(001) Sn2(BF4)F3 surface (#62), outermost layer Sn, subsurface F / r2SCAN+rVV10 / γ_surf: 0.2 J/m^2
YAgS2 (#109) / hybrid DFT (HSE06) / calculated VBM–CBM gap: 1.9 eV
CdSc2O (#160) / MACE-MPA-0 (machine-learned potential) / minimum optical phonon frequency ω_min at the Γ point (imaginary modes negative): 84.04 cm⁻¹
w-aluminum nitride, defect pair of a vacant aluminum site and a boron-for-aluminum substitution / hybrid DFT (HSE06) (remark: B_Al–v_Al can rearrange into a lower defect) / charge-state transition level (3−/2−) referenced to the VBM: 2.98 eV / charge-state transition level (3−/2−) under the CBM: 2.61 eV
ZnW2O6 (#9) / r2SCAN+U and PBEsol+U / ε∞: 6.46 / ionic permittivity: 25.6 / optical refractive index: 2.54 / birefringence: 0.154 / reflectance R (hν < Eg): 0.189 / αel: 16.4 Å³ per formula unit
RbLaS2 (#166) / r2SCAN+rVV10 / pressure derivative of the band gap: -35.1 meV/GPa / calculated volumetric deformation potential of the energy gap: 1.47 eV / calculated direct band gap deformation potential ∂Eg,dir/∂ln V: 2.06 eV / hydrostatic bulk modulus: 41.9 GPa
Y6SiTe3Se2 (#12) / BEEF-vdW / mean density of states in a window of roughly ±0.4 eV centred on EF: 0.421 states/eV per atom
TaN(10-11) (P-6m2) grown on Ge2Sb2Te5(0001) / r2SCAN+rVV10 / d_min (film–substrate): 2.74 Å / interfacial dipole energy: 0.63 eV
Sc3RuPd2Ge3 (#38) / DFT (r2SCAN) / main component Vzz of the EFG tensor at Ru: -2.99 ×10²¹ V/m² / Ru quadrupolar asymmetry parameter ηQ: 0.90 / magnitude of e²qQ/h at the Ru site: 33.3 MHz / highest nuclear quadrupole resonance frequency of ruthenium: 8.96 MHz / main component Vzz of the EFG tensor at Pd: 3.74 ×10²¹ V/m² / Pd quadrupolar asymmetry parameter ηQ: 0.84
Cs2AgCl3 (#62) / r2SCAN+rVV10 / b-axis electron effective mass: 0.38 m_e / electron effective mass me* along the c direction: 0.52 m_e / electron effective mass along a: 0.56 m_e
Cs4SrU3O12 (Im-3m) / hybrid DFT (HSE06) / calculated VBM–CBM gap: 3.7 eV
4H-silicon carbide, defect pair of a vacant carbon site and a sulfur-for-carbon substitution / hybrid DFT (HSE06) (remark: S_C–v_C(+4) may not be converged) / binding energy (S(C) (q = +2) + Va(C) (q = +2) → (S(C)-Va(C)) (q = +4), energy released on pairing): -1.34 eV
AgCuGa2O4 (#187) / an optimally tuned hybrid (PBE-based, with a spin-orbit correction) / calculated difference between the minimum direct gap and the fundamental gap with the optimally tuned hybrid functional: 1.38 eV
K2CdPb (#63) / r2SCAN with spin–orbit coupling (remark: The undoped crystal's own electrons and holes change the coefficient by 10 μV/K or more up to 10¹⁸ per cm³ at 300 K, up to 10²⁰ at 600 K and up to 10²⁰ at 900 K, and the second set's often at heavier doping and lower temperature too. Those values, of which some even have their sign reversed, hang on the gap, and on giving electrons and holes the same relaxation time. r2SCAN usually makes a gap too narrow. HSE06 gives these bands a gap of 0.36 eV) / undoped thermopower S at 300 K with relaxation time inversely proportional to the DOS: -376 μV/K / undoped thermopower S at 600 K with relaxation time inversely proportional to the DOS: -231 μV/K / undoped thermopower S at 900 K with relaxation time inversely proportional to the DOS: -192 μV/K
vanadium dioxide (VO2) (#61) / r2SCAN+U / elastic tensor component C44: 116 GPa / elastic tensor component C55: 97.9 GPa / elastic tensor component C66: 124 GPa
europium-intercalated graphite (EuC6) / DFT (r2SCAN) / shear modulus: 108 GPa / modulus of elasticity in tension: 265 GPa / Poisson's ratio (μ): 0.22 / volumetric mass density: 4.83 g/cm3 / hydrostatic bulk modulus: 111 GPa / universal anisotropy index (5G_V/GR + KV/KR − 6): 13
Cs2Rb2ZnAs2 (#166) / r2SCAN+rVV10 / calculated VBM–CBM gap: 0.9 eV
Pt2NiGe (#69) / DFT (r2SCAN) / ⟨ωph⟩: 139 cm⁻¹ / Debye temp. (from avg. phonon frequency): 267 K / largest phonon band gap: 0 cm⁻¹ / vibrational energy at 0 K: 25.9 meV per atom / cv at 298 K: 0.183 J/(g K)
K2In2Te3 (C2/m), (131) surface / r2SCAN+rVV10 / surface ionisation energy: 4.5 eV
K2Ag2TiTe4 (#21) / r2SCAN+rVV10 / K 3p orbital occupancy per atom: 6.0 / K 3p-band center vs. VBM (occupied states): -14.52 eV / Ag 4d orbital occupancy per atom: 9.9 / Ag 4d-band center vs. VBM (occupied states): -4.33 eV / Ti 3d orbital occupancy per atom: 2.8 / Ti 3d-band center vs. VBM (occupied states): -1.92 eV
BaCu2SiSeS3 (P1), at 300 K / DFT (r2SCAN) / frequency ω at which the normalized cumulative κL reaches 50%: 36 cm⁻¹ / frequency ω at which the normalized cumulative κL reaches 90%: 113 cm⁻¹
Ca3Ir(CN)3 (#176), evaluated at temperature T = 300 K / DFT (r2SCAN) / κ_lat: 2.2 W/m-K / lattice thermal conductivity without isotope scattering: 2.2 W/m-K / lattice thermal conductivity at a crystallite size of 100 nm: 1.7 W/m-K / phonon thermal diffusivity: 1.2 mm²/s / CV per unit volume: 1.90 MJ/(m³ K) / anharmonic linewidth/frequency (heat-capacity-weighted, %): 3.5
La3Ga4Ge4 (Immm) / DFT (r2SCAN) / average volume per atom: 23 Å³/atom
Y2InGa3 (Fmmm) / DFT (r2SCAN) / interband part of Im ε(ω) at a photon energy of 3 eV: 14 / interband part of Im ε(ω) at a photon energy of 5 eV: 8.4
SrMo2O5(SeO3)2 (#2) / hybrid DFT (HSE06) / calculated VBM–CBM gap: 3.7 eV
Y2Rh4ZnGa3 (#115) / DFT (r2SCAN) / unscreened Drude plasma energy: 3.83 eV / lowest unscreened intraband plasma energy over electric-field directions: 3.12 eV / lowest plasmon energy: 13.80 eV / −ε1/ε2 at 633 nm: 0.21 / total solar absorptance of an opaque surface: 38 % / visible light transmittance of a 10 nm film: 24 %
Mg8RhIn2 (#71) / DFT (r2SCAN) (remark: metallic, and in good metals electrons carry most of the heat) / bulk/shear modulus ratio: 1.86 / longitudinal sound velocity: 4.72 km s⁻¹ / transverse elastic wave velocity vt: 2.64 km s⁻¹ / mean acoustic wave velocity: 2.94 km s⁻¹ / Debye temperature θD: 317 K / minimum lattice thermal conductivity κ_min: 0.73 W/m-K
NdPdAs (#194) / r2SCAN with spin–orbit coupling (remark: The undoped crystal's own electrons and holes change the coefficient by 10 μV/K or more up to 10²⁰ per cm³ at 300 K, up to 10²¹ at 600 K and up to 10²¹ at 900 K, and the second set's often at heavier doping and lower temperature too. Those values, of which some even have their sign reversed, hang on the overlap, and on giving electrons and holes the same relaxation time. r2SCAN can close a real gap. In the DFT code and without spin-orbit coupling, HSE06 gives these bands no gap) / intrinsic Saa(300 K): -2 μV/K / intrinsic Saa(600 K): 0 μV/K / intrinsic Saa(900 K): 3 μV/K / intrinsic c-axis thermopower at 300 K: -47 μV/K / intrinsic c-axis thermopower at 600 K: -86 μV/K / intrinsic c-axis thermopower at 900 K: -112 μV/K
BaB2S3O13 (#62), evaluated at temperature T = 300 K / DFT (r2SCAN) / upper cut-off frequency enclosing 50% of the integrated spectral thermal conductivity κ(ω) for 100 nm grains: 58 cm⁻¹ / upper cut-off frequency enclosing 90% of the integrated spectral thermal conductivity κ(ω) for 100 nm grains: 583 cm⁻¹
IrSiTe (#14), evaluated at temperature T = 300 K / DFT (r2SCAN) / frequency ω at which the normalized cumulative κL reaches 50%: 69 cm⁻¹ / frequency ω at which the normalized cumulative κL reaches 90%: 115 cm⁻¹
(100) spinel Y2MgSe4 surface, outermost layer half a layer of Mg, subsurface Y2Se4 / r2SCAN+rVV10 / average surface formation energy: 0.63 J/m^2 / mean direction-averaged surface stress (tensile positive): 1.3 N/m
SrCa2F6 (#139), holes / HSE06 with spin–orbit coupling / largest ratio of power factor to scattering time at 300 K: 35 ×10¹⁰ W/(m K² s) / largest ratio of power factor to scattering time at 600 K: 52 ×10¹⁰ W/(m K² s) / largest ratio of power factor to scattering time at 900 K: 57 ×10¹⁰ W/(m K² s)